wurtzite AlSb was studied in HSE06+D3, where its conventional cell volume (Z = 2) equals 112.6 Å³.

Within DFT-PBEsol, NaS in Immm is found to have a conventional cell volume (8 atoms) of 183.8 Å³ and a volume per atom of 22.97 Å³.

AgZn₂Ga in P-6m2 was studied in r2SCAN+rVV10, where its conventional cell volume equals 62.28 Å³ and its number of formula units Z equals 1.

MgCdB₄ in Pmmm was studied in DFT-r2SCAN, where its conventional cell volume equals 61.82 Å³ and its number of formula units Z equals 1.

AgTlVF6 in F-43m was studied in PET-OMat-S (machine-learned potential), where its conventional cell volume (Z = 4) equals 657.6 Å³.

Within MACE-MPA-0 (machine-learned potential), Ag₂HgSiSe₄ in Pmn2₁ is found to have a conventional cell volume of 430.0 Å³ and a number of formula units Z of 2.

Within DFT-r2SCAN, rocksalt LaN in Fm-3m is found to have a conventional cell volume of 149.4 Å³ and a number of formula units Z of 4.

Within DFT (LDA), Li₂SnN₂ in P-3m1 is found to have a conventional cell volume (5 atoms) of 48.66 Å³.